compound & space group & case & method & remark & result \\
\hline
ScAuSn(110) deposited on BaF$_{2}$(110) & - & - & r2SCAN+rVV10 & - & work of separation 1.05 J/m2; shortest film–substrate distance 2.01 Å; interface dipole 2.02 eV \\
CaZrMn$_{4}$Si$_{4}$(001) surface & P4/mmm, tetragonal & - & DFT-r2SCAN & - & surface energy 1.49 J/m2 \\
NiClF$_{2}$ & R$\bar{3}$m, rhombohedral & - & DFT-HSE06 & - & theoretical energy gap for one spin direction 4.98 eV \\
LiVPtZn & F-43m & - & revM11 & - & theoretical band gap 4.91 eV \\
LiCrSnS$_{4}$ & Imma, orthorhombic & - & DFT-r2SCAN & without LO-TO splitting & ω$_{max}$(Γ) 394 cm^-1 \\
Y$_{2}$Mn$_{3}$Ni & R$\bar{3}$m, rhombohedral & double counting: fixed, bands: r2scan, kelvin: 600 & r2SCAN+DMFT at 600 K with a fixed double counting, paramagnetic & - & paramagnetic DMFT band gap 0.0 eV; largest long-time local moment (z component, paramagnetic DMFT) 2.82 μB; largest instantaneous local magnetic moment along one axis from DMFT 3.20 μB \\
SrHfP$_{2}$O$_{8}$ & P$\bar{3}$, trigonal & - & SevenNet-l3i5 (machine-learned potential) & - & VRH shear modulus G 33.96 GPa; modulus of elasticity (Hill average) 87.76 GPa; elastic stiffness c11 153.2 GPa; elastic stiffness c12 94.56 GPa; elastic stiffness c13 29.19 GPa; elastic stiffness c33 82.76 GPa \\
NbFe$_{2}$Co$_{8}$ & C2/m, monoclinic & +3.6% shear strain between [010] and [100] & DFT-HSE06 & - & theoretical band gap 0.00 eV \\
C16 Zr$_{2}$Ni & I4/mcm, tetragonal & +0.75% uniaxial strain along [110] & LAK & - & electronic DOS in a window of about ±0.2 eV centered on the Fermi energy 0.879 states/eV per atom \\
Zn$_{0.125}$Cd$_{0.1875}$Mg$_{0.6875}$Se/AlSb$_{0.5625}$P$_{0.4375}$ heterojunction on a (110) InP substrate & - & - & HSE06 + spin-orbit coupling & - & valence band lineup (first layer measured from the second layer) -1.758 eV; theoretical band gap of the first layer 2.863 eV; theoretical band gap of the second layer 1.420 eV \\
TiGeO$_{4}$ & Cm, monoclinic & - & LDA+U & doubtful & effective mass of electrons 2.40 mₑ \\
tetragonal tin monoxide & - & Sb atom occupying a Sn lattice site, 25% Sb & r2SCAN+rVV10 & - & electronic DOS in a window of about ±0.4 eV centered on the Fermi energy 0.204 states/eV per atom \\
V$_{5}$W$_{2}$Mo & I4/mmm, tetragonal & - & DFT-r2SCAN & metallic, and in good metals electrons carry most of the heat & K/μ 4.54; longitudinal wave speed c$_{L}$ 5.15 km s⁻¹; transverse elastic wave velocity v$_{t}$ 2.12 km s⁻¹; Debye-averaged speed of sound 2.40 km s⁻¹; Θ$_{D}$ 296 K; minimum lattice thermal conductivity 0.89 W/(m K) \\
Cs₃Bi₂UTe₆ & C2/m, no. 12 & - & r2SCAN+rVV10 shifted to the HSE06 gap & - & n(0) 2.80; optical dielectric constant 7.85; index of refraction n for 589 nm light 3.00; static electronic birefringence 0.288; birefringence Δn at 589 nm 0.210; direct optical absorption onset E$_{onset}$ at 1 μm⁻¹ 1.72 eV \\
GaMo$_{3}$O$_{6}$ & Ia$\bar{3}$, cubic & - & r2SCAN+U & - & ΔE$_{f}$ -1.88 eV per atom \\
calcium metaniobate & C2/m, monoclinic & conduction electrons & r2SCAN + spin-orbit coupling & - & Seebeck coefficient at 900 K and a carrier concentration of 1e+18 cm⁻³ -747 μV K⁻¹; Seebeck coefficient at 900 K and a carrier concentration of 1e+19 cm⁻³ -549 μV K⁻¹; Seebeck coefficient at 900 K and a carrier concentration of 1e+20 cm⁻³ -354 μV K⁻¹; Seebeck coefficient at 900 K and a carrier concentration of 1e+21 cm⁻³ -176 μV K⁻¹ \\